Calculated properties

r2SCAN meta-GGA run on TiVWCr in No. 216 finished: magnitude of the V spin magnetic moment with spin-orbit coupling = 1.11 Bohr magnetons, magnitude of the W spin magnetic moment with spin-orbit coupling = 0.22 Bohr magnetons, magnitude of the Cr spin magnetic moment with spin-orbit coupling = 0.97 Bohr magnetons
r2SCAN+rVV10 run on U2HfS6 in No. 12 finished: magnitude of the U spin magnetic moment with spin-orbit coupling = 1.76 Bohr magnetons, total spin magnetic moment with spin-orbit coupling = 3.77 μB per formula unit